Simulation summary

| crystal | functional | volume [Å³/atom] |
|---|---|---|
| pseudocubic cadmium indium selenide | r2SCAN+rVV10 | 28.6 |